DFT results

According to r2SCAN, Cr1 Ta4 (space group R-3m, No. 166) has a volume of the unit cell (hexagonal axes, Z = 3) of 250.9 Å³.

According to r2SCAN, Pt1 Si1 Sm1 (space group I4_1md, No. 109) has a volume of the unit cell of 255.8 Å³ and a number of atoms in the cell of 12.

At the r2SCAN level, Cu1 Sb2 U1 (space group P2_1/m, No. 11) shows a volume of the unit cell of 187.0 Å³ and a number of formula units Z of 2.

At the r2SCAN level, Ga3 La2 Sr1 (space group P4/mmm, No. 123) shows a volume of the unit cell (6 atoms) of 165.9 Å³ and a volume per atom of 27.65 Å³.